Calculated properties

K3RuO4 (space group I-42m, No. 121) / r²SCAN / unit-cell volume (16 atoms) 305.3 Å³ / volume per atom 19.08 Å³
SnMoN2 (space group P-3m1) / r²SCAN+rVV10 / unit-cell volume (Z = 20) 1056 Å³
LiAg2NbSe3S (space group Cm) / HSE06 / unit-cell volume (Z = 2) 479.7 Å³ / volume per atom 29.98 Å³
Al3GaSnSb2Te (space group Cm, No. 8) / HSE06 / unit-cell volume (Z = 2) 476.4 Å³
Co5Zn3 (space group Cmmm) / MACE-MPA-0 (machine-learned potential) / unit-cell volume 190.2 Å³ / number of atoms in the cell 16
scheelite-type CaMoO4 (space group I4_1/a, No. 88) / r²SCAN+rVV10 / unit-cell volume 306.0 Å³ / number of formula units Z 4
VNb2 (space group Cmmm, No. 65) / PBEsol / unit-cell volume (Z = 4) 192.8 Å³
RbBa7Sc4Nb4O24 (space group P-43m, No. 215) / r²SCAN / unit-cell volume (Z = 1) 560.0 Å³ / volume per atom 14.00 Å³
Cd2Si2PSb3 (space group C2) / HSE06 / unit-cell volume 443.3 Å³ / number of formula units Z 2
AgHg2InSe4 (space group I-42m, No. 121) / LC-ωPBE / unit-cell volume 438.7 Å³ / number of formula units Z 2
VNbCN (space group P-6m2, No. 187) / PET-OMAD-S (machine-learned potential) / unit-cell volume (4 atoms) 45.67 Å³ / volume per atom 11.42 Å³
Ba2NiWO6 (space group Fm-3m) / r²SCANh / unit-cell volume (Z = 4) 523.2 Å³
Sc5Ga2N7 (space group C2/m, No. 12) / PBEsol / unit-cell volume (Z = 2) 300.4 Å³
Pt2Ni2Cu3Ru (space group Fmmm) / HSE06 / unit-cell volume (Z = 4) 403.0 Å³
NbSSe (space group R3m, No. 160) / LDA / unit-cell volume (hexagonal axes) 176.5 Å³ / number of atoms in the cell 9
NiV2O6 (space group Amm2) / HSE06 / unit-cell volume (Z = 2) 260.3 Å³
IrCo11 (space group P-62m, No. 189) / PBEsol / unit-cell volume (12 atoms) 128.8 Å³
Sc2SeO (space group R-3m, No. 166) / HSE06 / unit-cell volume (hexagonal axes) 182.5 Å³ / number of formula units Z 3
Ga4As3P (space group P-43m, No. 215) / PBE+D3 / unit-cell volume (8 atoms) 183.0 Å³ / volume per atom 22.88 Å³
Y3Fe2Hg (space group P4/mmm, No. 123) / HISS (remark: not the ground state; doubtful) / unit-cell volume 144.3 Å³ / number of atoms in the cell 6 / volume per atom 24.06 Å³
Heusler Fe2GaV / PBEsol / unit-cell volume 179.8 Å³ / number of atoms in the cell 16
Cr2O3(SO4)2 (space group P-1, No. 2) / r²SCAN+U / unit-cell volume (15 atoms) 177.4 Å³ / volume per atom 11.83 Å³
CoGe7 (space group R-3m, No. 166) / r²SCAN / unit-cell volume (hexagonal axes) 935.5 Å³ / number of formula units Z 6
PbZrO3 (space group Cmcm, No. 63) / PET-OMat-S (machine-learned potential) / unit-cell volume (40 atoms) 577.7 Å³ / volume per atom 14.44 Å³